First-principles data

At the r²SCAN level, monoclinic Cd1 Ge2 Na2 S6 (Cc, monoclinic) (remark: signs depend on the cell's orientation) shows a Pockels coefficient (r13) of -0.67 pm/V, a Pockels coefficient (r31) of -0.38 pm/V, a Pockels coefficient (r23) of 0.22 pm/V and a Pockels coefficient (r42) of 0.22 pm/V.

According to r²SCAN, orthorhombic Al4 Ba1 Ca1 O8 (Imm2, orthorhombic) (remark: signs depend on the cell's orientation) has a Pockels coefficient (r51) of -0.91 pm/V, a Pockels coefficient (r13) of -0.51 pm/V, a Pockels coefficient (r42) of -0.45 pm/V, a Pockels coefficient (r33) of -0.37 pm/V and a Pockels coefficient (r23) of -0.18 pm/V.